Simulation summary

formula; symmetry; functional; reflectance dip wavelength [nm]; R at the reflectance dip [%]
La3O2N; #70; r2SCAN; 470; 2
Ba3LaTa2O9; P-3m1; r2SCAN; 690; 3
AgPdSnSe4; #74; r2SCAN; 400; 28
CaLa3Si8; #115; r2SCAN; 440; 46
La2AlSb4; P-4m2; r2SCAN+rVV10; 690; 37
CaMg2Au2In2; #166; r2SCAN; 540; 44
MgIrB; #187; r2SCAN; 570; 36
AuSn3As; #12; r2SCAN+rVV10; 450; 51
TaNb5C6; #12; r2SCAN; 450; 32
YScRuRh; #216; r2SCAN; 400; 34
CaPd2Zn9; P6/mmm; r2SCAN; 440; 55
Sc2TiRh3; Cmmm; r2SCAN; 480; 37
BiPtTe; #31; r2SCAN+rVV10; 520; 51
Ba2CuP2; #12; r2SCAN+rVV10; 530; 35
CaLa2As3; #164; r2SCAN+rVV10; 540; 22
CaAu5; #216; r2SCAN; 520; 52
Rb3LiTl2F9; #164; r2SCAN; 480; 2
Ba2AgGeSi2; Fmmm; r2SCAN; 460; 39
SrLaPdGe2; C2/m; r2SCAN; 400; 36